DFT-PBE run on Zn3CdS2Te2 [No. 123] finished: volume of the conventional unit cell = 176.0 Å³, number of atoms in the cell = 8, volume per atom = 22.00 Å³
DFT-r2SCAN run on Ni2RhPt2 [I4mm] finished: volume of the conventional unit cell (Z = 2) = 133.1 Å³
BEEF-vdW run on Sn3TeSe5 [No. 156] finished: volume of the conventional unit cell (9 atoms) = 274.9 Å³
DFT-r2SCAN run on K4ZnP2 [R-3m] finished: volume of the conventional unit cell (hexagonal axes) = 717.2 Å³, number of atoms in the cell = 21
r2SCAN+rVV10 run on InMoO6 [P-1] finished: volume of the conventional unit cell = 467.2 Å³, number of atoms in the cell = 32
DFT-r2SCAN run on HfTiFe2 [No. 123] finished: volume of the conventional unit cell = 56.00 Å³, number of formula units Z = 1
optB88-vdW run on NbWS2Se2 [P-6m2] finished: volume of the conventional unit cell (Z = 1) = 122.8 Å³
r2SCAN+rVV10 run on C11H13F3O7 [No. 4] finished: volume of the conventional unit cell (Z = 2) = 648.7 Å³, volume per atom = 9.540 Å³